{"formula": "orthorhombic La₂FeN₃", "sg": "Immm", "xc": "r2SCAN meta-GGA", "largest on-site spin moment (sphere-integrated) [μ_B]": 2.33}